First-principles data

Formula; Symmetry; Case; Functional; Remark; Result
1T-SnSeS; -; holes; r2SCAN + spin-orbit coupling; The undoped crystal's own electrons and holes change the coefficient by 10 μV/K or more up to 10¹⁸ per cm³ at 900 K, and the second set's often at heavier doping and lower temperature too. Those values hang on the gap, and on giving electrons and holes the same relaxation time. r2SCAN usually makes a gap too narrow. HSE06 gives these bands a gap of 1.48 eV; "peak relaxation-time-normalized power factor at room temperature 15 ×10¹⁰ W/(m K² s); peak relaxation-time-normalized power factor at 600 K 39 ×10¹⁰ W/(m K² s); peak relaxation-time-normalized power factor at 900 K 68 ×10¹⁰ W/(m K² s)"
Sr₃Co₂TaO₉; C2, No. 5; -; r2SCAN+U; -; "max. atomic-sphere spin moment m_s 2.64 μB; energy of the lowest competing magnetic order relative to the lowest altermagnetic order -162 meV per magnetic atom"